Calculated properties

PET-OMAD-S (machine-learned potential) predicts that BiRh2La2 (P4/mbm) has a volume of the unit cell (10 atoms) of 231.4 Å³.